Calculated properties

Formula & Space group & Theory & Result \\
\hline
Ba2Cl2Cu3O4 & #139 & PBEsol & cell volume V (Z = 2) 420.3 Å³ \\
Ba3CoO6Sc & #167 & r2SCAN+U & cell volume V (hexagonal axes) 981.4 Å³; number of atoms in the cell 66 \\
HgSSeZn & #160 & PBEsol & cell volume V (hexagonal axes) 286.3 Å³; number of formula units Z 3 \\
Co3Ge2S2 & #166 & PET-OMat-S (machine-learned potential) & cell volume V (hexagonal axes, Z = 3) 292.9 Å³; volume per atom 13.95 Å³ \\
WMoSi3C5 & R3m & PET-OMat-S (machine-learned potential) & cell volume V (hexagonal axes) 342.8 Å³; number of formula units Z 3 \\
PtW3 & #223 & PBEsol & cell volume V 124.0 Å³; number of atoms in the cell 8; volume per atom 15.50 Å³ \\
DyPdGa & Pnma & r2SCAN & cell volume V 233.0 Å³; number of formula units Z 4 \\
BaCaSi & #62 & PBEsol & cell volume V (Z = 4) 380.3 Å³ \\
Al3Au2HfPtTi2 & #38 & PBEsol & cell volume V 301.7 Å³; number of formula units Z 2 \\
AlCr4Ga & #123 & r2SCAN & cell volume V 80.46 Å³; number of atoms in the cell 6; volume per atom 13.41 Å³ \\
Hg9S11Sr3Te & #1 & r2SCAN+rVV10 & cell volume V (24 atoms) 626.2 Å³ \\
AlCr2 & #164 & r2SCAN+rVV10 & cell volume V (Z = 1) 39.93 Å³ \\